Computed values

At the r²SCAN+rVV10 level, melt-quenched amorphous GeSbSe (atomic ratio Ge:Sb:Se = 31:33:36) (remark: a learned potential made the glass; this method failed its lab check; its conductivities tend to be low) shows a Allen-Feldman thermal conductivity (600 K) of 0.170 W/(m K). According to r²SCAN+rVV10, melt-quenched amorphous B26.4Si11.3O62.3 (remark: a learned potential made the glass; this method failed its lab check; its conductivities tend to be low) has a Allen-Feldman thermal conductivity (100 K) of 0.318 W/(m K), a Allen-Feldman thermal conductivity (150 K) of 0.429 W/(m K), a Allen-Feldman thermal conductivity (200 K) of 0.516 W/(m K), a Allen-Feldman thermal conductivity (250 K) of 0.586 W/(m K), a Allen-Feldman thermal conductivity (400 K) of 0.735 W/(m K) and a Allen-Feldman thermal conductivity (500 K) of 0.801 W/(m K). At the r²SCAN+rVV10 level, melt-quenched amorphous Zr21Hf13.8La2.6O40.7N21.9 (remark: a learned potential made the glass; this method failed its lab check; its conductivities tend to be low) shows a Allen-Feldman thermal conductivity (600 K) of 0.986 W/(m K). At the r²SCAN+rVV10 level, melt-quenched amorphous Hf20.8Al12Ti2.5O64.7 (remark: a learned potential made the glass; this method failed its lab check; its conductivities tend to be low) shows a Allen-Feldman thermal conductivity (100 K) of 0.385 W/(m K), a Allen-Feldman thermal conductivity (150 K) of 0.558 W/(m K), a Allen-Feldman thermal conductivity (200 K) of 0.696 W/(m K), a Allen-Feldman thermal conductivity (250 K) of 0.801 W/(m K), a Allen-Feldman thermal conductivity (400 K) of 0.976 W/(m K) and a Allen-Feldman thermal conductivity (500 K) of 1.03 W/(m K).